DFT results

trigonal Li2RhScO4 (P-3m1) was studied in SCAN (remark: doubtful: the cell isn't fully relaxed), where its unit-cell volume (8 atoms) equals 96.88 Å³.
monoclinic CaSi2S5 (C2/m) was studied in r2SCAN meta-GGA, where its conventional cell volume equals 1651 Å³ and its number of formula units Z equals 8.